SrCaTe4 (space group P4/nbm, tetragonal)
functional: HSE06 hybrid DFT
unit cell volume: 397.1 Å³
number of formula units Z: 2
volume per atom: 33.09 Å³

GePTe3 (space group R-3, rhombohedral)
functional: rVV10
unit cell volume (hexagonal axes): 927.0 Å³
number of atoms in the cell: 30
volume per atom: 30.90 Å³

Cs2InScS4 (space group P-3m1, trigonal)
functional: vdW-DF-cx
volume of the unit cell (Z = 1): 205.8 Å³
volume per atom: 25.72 Å³

Ba2GaSe3 (space group C2)
functional: r2SCAN meta-GGA
unit-cell volume: 849.1 Å³
number of formula units Z: 4

La4Sb3 (space group I-43d, cubic)
functional: GGA-PBEsol
cell volume V: 875.6 Å³
number of atoms in the cell: 28

ordered Hf0.75Ti0.25O2 (space group P1, triclinic)
functional: r2SCANh
conventional cell volume: 134.0 Å³
number of atoms in the cell: 12

FeCoAl2 (space group P4/mmm, tetragonal)
functional: GGA-PBEsol
unit cell volume: 45.45 Å³
number of atoms in the cell: 4
volume per atom: 11.36 Å³

In7GaAs5Sb3 (space group R3m)
functional: r2SCAN meta-GGA
volume of the conventional unit cell (hexagonal axes): 1449 Å³
number of formula units Z: 3
volume per atom: 30.19 Å³

Sn2S3Se (space group Imm2)
functional: MACE-MPA-0 (machine-learned potential)
unit-cell volume: 596.4 Å³
number of atoms in the cell: 24

RuPt8 (space group I4/mmm, tetragonal)
functional: MACE-MPA-0 (machine-learned potential)
unit cell volume (18 atoms): 278.1 Å³

Pb4O2SCl2 (space group C2/m, monoclinic)
functional: r2SCAN+rVV10
unit cell volume (Z = 2): 431.6 Å³
volume per atom: 23.98 Å³

GeTeO4 (space group Cmmm, orthorhombic)
functional: PET-MAD-S 1.6+D3(BJ) (machine-learned potential)
unit cell volume (12 atoms): 141.9 Å³

YScIn2N4 (space group Cm, monoclinic)
functional: GGA-PBE
unit-cell volume: 209.9 Å³
number of atoms in the cell: 16

Tl2Ta3HS6 (space group P6_3/mcm, hexagonal)
functional: r2SCAN meta-GGA
unit cell volume: 488.4 Å³
number of formula units Z: 2

K6Cl5Br (space group Cmmm, orthorhombic)
functional: GGA-PBEsol
volume of the conventional unit cell: 637.1 Å³
number of formula units Z: 2

In4GaP4As (space group Imm2)
functional: r2SCAN meta-GGA
unit-cell volume: 502.1 Å³
number of formula units Z: 2

chalcopyrite AGSe
functional: SevenNet-l3i5 (machine-learned potential)
unit-cell volume: 413.8 Å³
number of atoms in the cell: 16

silver gallium telluride (space group I-42d, tetragonal)
functional: PBEsol+D3
unit-cell volume (Z = 4): 468.7 Å³

beryllia (space group P4_2/mnm, tetragonal)
functional: LDA+U
cell volume V: 55.63 Å³
number of atoms in the cell: 8
volume per atom: 6.954 Å³

FeAlTiO5 (space group Cmc2_1, orthorhombic)
functional: PBE+U
unit cell volume: 355.8 Å³
number of formula units Z: 4
volume per atom: 11.12 Å³

Fe11Ir5 (space group P4/mmm, tetragonal)
functional: r2SCAN meta-GGA
cell volume (Z = 1): 207.7 Å³
volume per atom: 12.98 Å³

ZrTi3Nb2Sb2 (space group I4mm)
functional: r2SCAN meta-GGA
volume of the unit cell: 302.5 Å³
number of atoms in the cell: 16

ScVC2 (space group P-6m2, hexagonal)
functional: r2SCAN meta-GGA
unit cell volume: 42.60 Å³
number of formula units Z: 1

Zr5Ni2Au (space group P-4m2, tetragonal)
functional: r2SCAN meta-GGA
conventional cell volume (8 atoms): 148.7 Å³